First-principles data

Within HSE, F on O's site in amorphous MgAl2O4 (remark: this method missed its lab check; a learned potential made the glass) is found to have a standard deviation of the vertical 0 → +1 trap level above the valence band edge, taken over sites of 0.59 eV.
Within r²SCAN, rhombohedral Ca₃Cr₂O₈ (R3̄c) is found to have a formation energy per atom of -2.7 eV atom⁻¹.
Within LDA, Hf3C2 (P-3m1) is found to have a volume per atom of 14 A^3/atom.
orthorhombic ZrRh (Pnma) was studied in r²SCAN, where its real part of the dielectric function at 633 nm equals 5.7 and its imaginary permittivity ε″ at 633 nm equals 20.
Within r²SCAN, trigonal Rb₃KCd₂H₈ (P3̄m1) is found to have a per-atom electron population of the occupied Rb(4p) states of 6.0, a centroid of the occupied Rb 4p PDOS (E_VBM = 0) of -10.32 eV, a per-atom electron population of the occupied K(3p) states of 6.0, a centroid of the occupied K 3p PDOS (E_VBM = 0) of -12.77 eV, a per-atom electron population of the occupied Cd(4d) states of 10 and a centroid of the occupied Cd 4d PDOS (E_VBM = 0) of -6.67 eV.
orthorhombic Ca₅P₃ (Pnma) was studied in r²SCAN+rVV10, where its energy relative to competing phases equals 28 meV atom⁻¹ and its atomization energy per atom equals 3.98 eV atom⁻¹.
Within r²SCAN, rhombohedral In₄PSb₃ (R3m) is found to have a lowest zone-center optical phonon frequency (negative if imaginary) of 29.98 cm^-1.
La2MgAg4Ga3 (P-4m2) was studied in r²SCAN, where its real part of the dielectric function at 633 nm equals -5.1 and its imaginary permittivity ε″ at 633 nm equals 14.
A Se vacancy (V_Se) in orthorhombic CuAlSeS (I2₁2₁2₁) was studied in r²SCAN with HSE06 band edges, where its photoluminescence linewidth at 300 K for recombination of a valence-band hole with the defect in charge state -1 equals 0.30 eV.
tetragonal MgRhGe (P4/nmm) was studied in r²SCAN, where its EFG tensor eigenvalue Vzz for Mg equals -1.34 ×10²¹ V/m², its asymmetry parameter of the electric field gradient at Mg equals 0.00, its abs(CQ) for Mg equals 6.46 MHz, its highest zero-field quadrupole resonance frequency of the Mg nuclei equals 1.94 MHz, its EFG tensor eigenvalue Vzz for Rh equals 1.03 ×10²¹ V/m² and its asymmetry parameter of the electric field gradient at Rh equals 0.00.
Within r²SCAN, orthorhombic FrLiLa₂O₄ (Cmcm) is found to have an avg. Bader vol. (Fr) of 35.4 Å³, an avg. Bader vol. (Li) of 3.1 Å³, an avg. Bader vol. (La) of 19.7 Å³ and an avg. Bader vol. (O) of 16.7 Å³.
RbBaNbO4 (P212121) was studied in r²SCAN, where its density ρ equals 4.69 g cm⁻³, its energy relative to competing phases equals -9 meV atom⁻¹ and its atomization energy per atom equals 5.80 eV atom⁻¹.
orthorhombic Cu₂SiTe₃ (Imm2) was studied in r²SCAN, where its lowest zone-center optical phonon frequency (negative if imaginary) equals 48.48 cm^-1, its directionally averaged lattice thermal conductivity κL at 300 K equals 8.943 W/mK and its isotopically pure lattice thermal conductivity κ_pure at 300 K, averaged over x, y and z equals 9.169 W/mK.
monoclinic TlAuSnTe₂ (P2/c) was studied in r²SCAN+rVV10, where its intraband plasma frequency equals 1.11 eV, its RMS Fermi velocity equals 4.62 ×10⁵ m/s, its figure of merit ρ0λ equals 218 ×10⁻¹⁶ Ω m², its lowest plasma frequency ωp equals 0.59 eV, its maximum plasma frequency equals 1.65 eV and its best-axis ρλ equals 117 ×10⁻¹⁶ Ω m².
CoRh4Ti5 (P4/mmm) was studied in r²SCAN, where its lowest zone-center optical phonon frequency (negative if imaginary) equals 53.65 cm^-1.
tetragonal Li₄Co (I4/m) was studied in r²SCAN, where its lowest zone-center optical phonon frequency (negative if imaginary) equals 160.4 cm^-1.
orthorhombic MgRh₂Ga₃ (Cmmm) was studied in r²SCAN, where its formation energy per atom equals -0.6 eV atom⁻¹.
rhombohedral MgMnRu₂ (R3̄m) (biaxially strained by +3% in the (0001) plane) was studied in r²SCAN, where its electronic density of states near the Fermi level (within about 0.4 eV) equals 1.053 states/eV per atom, its largest local magnetic moment (spin contribution) equals 3.321 μB, its strain energy Es equals 25.80 meV atom⁻¹ and its avg. in-plane stress (+ = tension) equals 9.386 GPa.
rhombohedral NaBi₂SbO₆ (R3) was studied in r²SCAN shifted to the HSE06 gap + SOC, where its n(E ⊥ c) at 589 nm equals 2.37 and its n (E ∥ c, λ = 589 nm) equals 2.29.
Within r²SCAN, a (112)-oriented surface of orthorhombic CaMgPb (Pnma) is found to have an E_surf of 0.7 J/m^2.
Within PET-OMAD-S (machine-learned potential), rhombohedral Hg₄SrAs₂ (R3̄m) (-0.8% [112̄0] uniaxial strain) is found to have a strain energy Es of -0.112 meV atom⁻¹ and a σ (uniaxial, tension positive) of 0.186 GPa.
Within HSE, a neutral Sc vacancy (V_Sc) (site 1 of 2) in orthorhombic MgSc₄In₃ (Pmma) (supercell size: 32 atoms) is found to have an electronic density of states near the Fermi level (within about 0.4 eV) of 0.547 states/eV per atom.
A Zn atom occupying an In lattice site (Zn_In) (site 8 of 8) in triclinic Mg₂In₄Ga (P1) (1 out of 16) was studied in LDA (remark: doubtful: it includes the strain energy of another functional's geometry), where its substitution energy E_sub equals 0.4 eV.
Within r²SCAN, cubic CaScAgIn (F4̄3m) is found to have a formation energy per atom of -0.4 eV atom⁻¹.